Computed values

Ge₃STe₂ (Cm) by WC -> unit cell volume (12 atoms) 288.6 Å³
NbCrSi4 (C2/m) by r2SCAN -> cell volume V (Z = 2) 158.2 Å³